CP2Sr (R-3m, rhombohedral) was studied in PET-OMAD-S (machine-learned potential), where its lowest q = 0 optical phonon frequency ν_opt (minus sign if imaginary) equals 95.40 cm^-1.